Computed values

## TlAlPAs in R3m
RPA@r2SCAN results
formation energy: -0.2 eV/atom

## Cs3AtO4 in Imm2
r2SCAN+rVV10 results
formation energy: -1.2 eV/atom

## Na2BiGaBr6 in R3
r2SCAN+rVV10 results
formation energy: -1.1 eV/atom

## Hf2TiWC4 in C2/m
SevenNet-0 (machine-learned potential) results
formation energy: -0.7 eV/atom

## In2PbZnCl6 in R-3
MACE-MPA-0 (machine-learned potential) results
formation energy: -1.1 eV/atom

## Na2IrF6 in P42/mnm
r2SCAN results
formation energy: -2.4 eV/atom

## YBO3 in P-1
r2SCAN results
formation energy: -3.4 eV/atom

## Fe4Pd6ZnAg in I4/mmm
SevenNet-0 (machine-learned potential) results
formation energy: -0.1 eV/atom